* monoclinic SnGe$_5$ [P2$_1$]: GFN1-xTB (tight binding) volume of the unit cell 269.7 Å³, number of atoms in the cell 12
* tetragonal YInN$_2$ [P4/mmm]: PBE volume of the unit cell (4 atoms) 56.87 Å³
* hexagonal Nb$_2$PtGa$_3$ [P6$_3$/mmc]: PBEsol volume of the conventional unit cell (12 atoms) 183.2 Å³, volume per atom 15.26 Å³
* MgZnAl4S8 [F-43m]: PBEsol unit-cell volume 1020 Å³, number of formula units Z 4